First-principles data

| Formula | Symmetry | System | Theory | Remark | Result |
|---|---|---|---|---|---|
| Y2Rh3GaGe4 | P-4m2 | - | HISS | - | density of states within about 0.4 eV of the Fermi energy 0.346 states/eV per atom |
| SrGe4 | R-3m | (10-14) surface | r²SCAN | - | workfunction 3.95 eV |
| Cu<sub>4</sub>Na<sub>2</sub>S<sub>3</sub> | C2/m | - | r2SCAN + spin-orbit coupling | The undoped crystal's own electrons and holes change the coefficient by 10 μV/K or more up to 10¹⁹ per cm³ at 300 K, up to 10²⁰ at 600 K and up to 10²⁰ at 900 K, and the second set's often at heavier doping and lower temperature too. Those values hang on the gap, and on giving electrons and holes the same relaxation time. r2SCAN usually makes a gap too narrow. HSE06 gives these bands a gap of 0.78 eV | S<sub>undoped</sub>(300 K) 44 μV K⁻¹; S<sub>undoped</sub>(600 K) 53 μV K⁻¹; S<sub>undoped</sub>(900 K) 56 μV K⁻¹ |
| AlInMoO<sub>6</sub> | P4<sub>2</sub>nm | - | r²SCAN | - | rigidity modulus 96.6 GPa; elastic modulus 251 GPa; transverse contraction ratio 0.30; density ρ 5.67 g/cm³; bulk modulus 210 GPa; elastic anisotropy (universal index) 1.1 |
| LiRbTe<sub>3</sub>Th | Cmcm | - | r2SCAN+rVV10 | - | conduction-band effective mass 0.75 mₑ |
| Al<sub>4</sub>Ir<sub>3</sub>NiY<sub>2</sub> | P-4m2 | neutral antisite nickel on the yttrium sublattice, relative to the pure elements, supercell of 30 atoms | r2SCAN+rVV10 | doubtful: it includes the strain energy of another functional's geometry | formation energy 4.03 eV |
| ScRhSnAl4 | P4/mmm | -0.5% biaxial strain in the (100) plane | PBEsol+DMFT | - | largest local d moment surviving at long times in the paramagnet 0.038 Bohr magnetons; largest unscreened (instantaneous) d-shell local moment 1.091 Bohr magnetons; effective mass enhancement 1.009 |
| HgMnSSe | Cm | - | PET-OMat-S (machine-learned potential) | not the ground state | bulk modulus 50 GPa |
| BO<sub>3</sub>Rh | R-3c | holes | r2SCAN + spin-orbit coupling | The undoped crystal's own electrons and holes change the coefficient by 10 μV/K or more up to 10¹⁸ per cm³ at 900 K, and the second set's often at heavier doping and lower temperature too. Those values hang on the gap, and on giving electrons and holes the same relaxation time. r2SCAN usually makes a gap too narrow. HSE06 gives these bands a gap of 3.13 eV | Seebeck coefficient S at T = 600 K and doping concentration 1e+18 cm⁻³ 876 μV K⁻¹; Seebeck coefficient S at T = 600 K and doping concentration 1e+19 cm⁻³ 678 μV K⁻¹; Seebeck coefficient S at T = 600 K and doping concentration 1e+20 cm⁻³ 479 μV K⁻¹; Seebeck coefficient S at T = 600 K and doping concentration 1e+21 cm⁻³ 281 μV K⁻¹ |
| In<sub>2</sub>SeSn | I-42d | - | r2SCAN+rVV10 | - | rigidity modulus 17 GPa; elastic modulus 45 GPa |
| TbCl2F | C2/c | - | GW (G0W0 from r2SCAN) | 4f levels left out | calculated minimum direct band gap 8.10 eV; quasiparticle renormalization factor Z at the VBM 0.80; Z(CBM) 0.84 |
| MoCo2B4 | Immm | - | r²SCAN | - | real part of the relative permittivity at 633 nm 0.89; absorptive part ε<sub>2</sub> of the complex permittivity for 633 nm light 27 |